Calculated properties

VCaSrF6 (space group P-31c) by r2SCAN+U -> formation energy relative to the convex hull 74 meV per atom, density 3.41 g/cc
InYI6, neutral I-site vacancy (VI) in a sheet, calculated in a cell of 32 atoms by HSE -> ionization energy 5.47 eV
CrIn2MgF6 (space group I4/mmm) by HSE -> largest sphere-integrated Cr moment magnitude 3.15 Bohr magnetons
a-Zn0.65Mg0.21Ga0.07W0.07O1.18 by r2SCAN+rVV10 (remark: a learned potential made the glass) -> average Z*(Ga) 2.81 e, average Z*(Mg) 2.06 e, average Z*(O) -2.01 e, average Z*(W) 5.42 e, average Z*(Zn) 2.09 e
Nb2Ba2O7 (space group Cmc21), W replacing Nb (WNb), Wyckoff site 4a, x = 0, y = 0.34, z = 0.45 by DD-RSH-CAM (remark: further charges may be stable) -> (0/+1) level relative to the valence band maximum 4.64 eV, (0/+1) level's depth below the conduction band minimum 0.81 eV, (-1/0) level relative to the valence band maximum 4.74 eV, (-1/0) level's depth below the conduction band minimum 0.70 eV
Sn4Pd6Y (space group P-6m2) by r²SCAN -> plasma frequency 3.36 eV, root-mean-square Fermi velocity 3.88 ×10⁵ m/s, ρ·λ 19.3 ×10⁻¹⁶ Ω m², smallest principal plasma frequency 3.24 eV, ωp,max 3.59 eV, resistivity–mean free path product along the best axis 16.3 ×10⁻¹⁶ Ω m²
GaInZnSe3S (space group P1) by r²SCAN -> powder SHG coefficient 24.7 pm/V, maximum SHG coefficient d for parallel pump and harmonic polarizations 35.0 pm/V, nonlinear optical Miller delta δM 0.155 pm/V
SnGeO3 (space group R-3) by r²SCAN -> average electron effective mass 0.66 m₀
RhCoAs2 (space group P21/m) by r²SCAN -> min. NN distance for Rh 2.434 Å
Ba2AsI (space group R-3m) by r²SCAN -> lowest q = 0 optical phonon frequency ν_opt (minus sign if imaginary) 55.47 cm⁻¹, κl,avg (300 K) 1.700 W/(m K), lattice contribution to the thermal conductivity normal to the c axis at 300 K 1.979 W/(m K), c-axis phonon thermal conductivity κph at T = 300 K 1.144 W/(m K), isotopically pure lattice thermal conductivity κ_pure at 300 K, averaged over x, y and z 1.703 W/(m K)
Ge2AsS2 (space group C2/m) by r2SCAN + SOC (remark: The undoped crystal's own electrons and holes change the coefficient by 10 μV/K or more up to 10²¹ per cm³ at 300 K, up to 10²¹ at 600 K and up to 10²¹ at 900 K, and the second set's often at heavier doping and lower temperature too. Those values hang on the overlap, and on giving electrons and holes the same relaxation time. r2SCAN can close a real gap. HSE06 gives these bands no gap) -> undoped Seebeck coefficient along the best-conducting direction at 300 K 7 uV/K, undoped Seebeck coefficient along the best-conducting direction at 600 K 13 uV/K, undoped Seebeck coefficient along the best-conducting direction at 900 K 18 uV/K, undoped Seebeck coefficient along the second-best conducting direction at 300 K 4 uV/K, undoped Seebeck coefficient along the second-best conducting direction at 600 K 7 uV/K, undoped Seebeck coefficient along the second-best conducting direction at 900 K 10 uV/K
IrRhCr2 (space group Pmmm) by r²SCAN -> mean Cr spin moment together with the spin it induces in its surroundings 2.58 Bohr magnetons
WBO4 (space group I41/amd), temperature: 300, grain: 20 by r2SCAN+U -> relative weight of four-phonon processes in the scattering of heat-conducting phonons at 300 K (r2SCAN+U Boltzmann transport) 3.0 %, mean free path at which the normalized cumulative κph reaches 0.5 at 300 K in r²SCAN+U BTE calculations 145.4 nm
Au7Pd2 (space group P-31m) by r²SCAN -> E_form -0.07 eV per atom
MgAg2GeS4 (space group I-4), conduction electrons by HSE06 + SOC -> thermoelectric power at 600 K and a carrier density of 1e+18 cm⁻³ -398 uV/K, thermoelectric power at 600 K and a carrier density of 1e+19 cm⁻³ -208 uV/K, thermoelectric power at 600 K and a carrier density of 1e+20 cm⁻³ -71 uV/K
Al11Zr5 (space group P4mm) by r²SCAN -> mean Bader atomic volume of zirconium 16.8 Å3, mean Bader atomic volume of aluminum 18.2 Å3
PtTeSe/MoSSe vdW heterojunction by HSE06 with r2SCAN's spin-orbit shift -> calculated band gap of MoSSe 1.938 eV, calculated band gap of PtTeSe 1.131 eV
Bi2Sn4In5 (space group C2/m) by r²SCAN -> plasma frequency 6.34 eV, root-mean-square Fermi velocity 9.68 ×10⁵ m/s, ρ·λ 12.8 ×10⁻¹⁶ Ω m², smallest principal plasma frequency 5.27 eV, ωp,max 7.31 eV, resistivity–mean free path product along the best axis 10.1 ×10⁻¹⁶ Ω m²
(110) Al2GeS surface (space group I-42d) by r²SCAN -> surface energy σ 0.77 J m-2
SrAg3Au (space group Cmcm) by r²SCAN -> Sr 4d contribution to N(EF) in states per eV per Sr atom 0.58, Ag 4d contribution to N(EF) in states per eV per Ag atom 0.051, Au 5d contribution to N(EF) in states per eV per Au atom 0.059
ZnNiY2Si2 (space group Pmm2) by AM05 -> mean atomic volume 18.3 Å³/atom
SiTe (space group Cmc21), at 300 K by r2SCAN+rVV10 -> median group velocity of heat-carrying phonons along the direction of lowest thermal conductivity 1.2 km/s, median lifetime of the phonons responsible for heat conduction along the hardest heat-flow direction 44 ps
Cu4Mg (space group I4/m) by r²SCAN -> average imaginary part of the interband relative permittivity (800–2500 nm) 24
La3Cu2Zn3 (space group Cmcm) by r²SCAN -> plasma frequency 2.92 eV, root-mean-square Fermi velocity 3.25 ×10⁵ m/s, ρ·λ 20.1 ×10⁻¹⁶ Ω m², smallest principal plasma frequency 2.32 eV, ωp,max 3.21 eV, resistivity–mean free path product along the best axis 16.6 ×10⁻¹⁶ Ω m²
WHfN2 (space group P-6) by rev-vdW-DF2 -> density of states within about 0.4 eV of the Fermi energy 0.169 states/eV per atom
Bi2WO4(TeO3)2 (space group C2/c), Co on Te's site by r2SCAN+rVV10 with HSE06 band edges (remark: further charges may be stable) -> number of unpaired electrons per defect of charge +1 4, number of unpaired electrons per defect of charge 0 5, number of unpaired electrons per defect of charge -1 4, number of unpaired electrons per defect of charge -2 3
VSe2 (vanadium diselenide) (space group R3m), 2D sheet, 1-layer by r2SCAN+rVV10 -> calculated bandgap energy 0.67 eV
Sn3PtS5Te3 (space group Cm), neutral Sn vacancy (site 3 of 3), 24-atom cell, from the pure elements by rVV10 -> defect formation energy 1.42 eV
Cs2CaZn2S4 (space group C2/m) by r2SCAN+rVV10 -> magnitude of e²qQ/h at the Ca site 3.60 MHz, highest zero-field quadrupole resonance frequency of the Ca nuclei 0.770 MHz, electric field gradient Vzz at Zn -4.19 ×10²¹ V/m², ηQ(Zn) 0.50, magnitude of e²qQ/h at the Zn site 12.4 MHz, highest zero-field quadrupole resonance frequency of the Zn nuclei 3.55 MHz
KFeS2O9 (space group P21/m) by r2SCAN+U -> formation energy relative to the convex hull 124 meV per atom, density 2.74 g/cc
Sn3I4Br2 (space group P-3m1) by r2SCAN+rVV10 shifted to the HSE06 gap -> long-wavelength refractive index 2.51, clamped-ion dielectric permittivity ε(∞) 6.31, 589 nm refractive index 2.75, birefringence Δn at long wavelengths 0.071, birefringence at a wavelength of 589 nm 0.083, direct-transition absorption onset at α = 1 × 10⁴ cm⁻¹ 2.63 eV
InRbI4O12 (space group C2), under biaxial strain of -0.5% in the (001) plane by GGA-PBEsol (remark: doubtful) -> orientationally averaged effective hole mass (harmonic average) 2.387 m₀